Computed values

Calculations on LaAuIn₂ (I4/mmm) with r2SCAN yield a computed E_gap with SO coupling of 0.00 eV.
With HSE06, we obtain for a fluorine-on-sulfur substitution (F_S) in CaSc₂S₄ (Pnma) (site 4c at 0.47 0.25 0.28) a (+1/0) thermodynamic transition level above the valence band edge of 2.24 eV and a (+1/0) thermodynamic transition level below the conduction band edge of 0.03 eV.
With PBEsol, we obtain for a neutral N interstitial in Ta2V3Co (R-3m) (24-atom cell) a density of states within about 0.4 eV of the Fermi energy of 1.022 states/eV per atom.
Calculations on C₁₀H₄I₂O₃ (P-1) with r2SCAN+rVV10 yield an electron DOS mass m_de of 4.8 mₑ, an effective DOS N_c (T = 300 K) of 2.6e+20 cm⁻³, an energy separation to the next conduction band of 0.10 eV, a hole effective mass of 2.7 mₑ, a hole DOS mass m_dh of 4.7 mₑ and a valence band effective density of states N_v at 300 K of 2.6e+20 cm⁻³.
With EV93, we obtain for Y₂NiN₂ (I4/mmm) a density of states within about 0.2 eV of the Fermi energy of 0.249 states/eV per atom.
Calculations on CsSb₂ (C2/m) with r2SCAN+rVV10 yield an average volume per atom of 39.7 Å3/atom.
Calculations on NaSm₃SiS₇ (P6₃) with r2SCAN yield a frequency of the strongest IR mode of 250 cm^-1, an intensity of the strongest infrared line of 981 km/mol, a ΣI_IR of 5478 km/mol and a highest polar LO phonon frequency of 570 cm^-1.
With SOGGA, we obtain for Mg2LaPt (Cmcm) an average volume per atom of 22.6 Å3/atom.
Calculations on MgCd₃Te₄ (I-42m) with r2SCAN yield a hole polaron binding energy (Fröhlich model) of 20 meV and a Fröhlich binding energy for electrons of 9 meV.
Calculations on TlCrBr₂F (P4/mmm) with r2SCAN+U+rVV10 yield an interband transition threshold of 1.65 eV, a percentage of solar radiation absorbed by an opaque slab of 83 %, a luminous transmittance of a 10 nm thick film of 80 %, a width of the hyperbolic frequency range of 0.07 eV and an interband ε_2 averaged over 800–2500 nm of 0.09.
Calculations on Na₂MnGe₂S₆ (Cc) with r2SCAN shifted to the HSE06 gap yield a refractive index at 589 nm in a direction 37° from the a axis of 2.18, a refractive index (589 nm, 47° from c) of 2.23 and a refractive index at 589 nm for light polarized along b of 2.24.
With r2SCAN, we obtain for TiRe3 (P63/mmc) a ρ of 16.74 g cm⁻³, a decomposition energy (negative if stable) of 380 meV/atom, an E_coh per atom of 6.78 eV/atom and a density of states at the Fermi energy of 0.90 per eV per atom.